DFT results

RPBE predicts that Pd12Cu6Sb (R-3) has an energy of adsorption of CO (GGA-RPBE) of -1.57 eV.